Calculated properties

- YPd3Cu8 in P3m1, no. 156: DFT (r2SCAN) atomic volume 13.5 Å³ per atom